{"formula": "Sr2NbN3", "sg": "C2/c, monoclinic", "xc": "r2SCAN meta-GGA", "rms displacement at 298 K (N, a) [Å]": 0.110, "rms displacement at 298 K (N, b) [Å]": 0.098, "rms displacement at 298 K (N, c) [Å]": 0.098}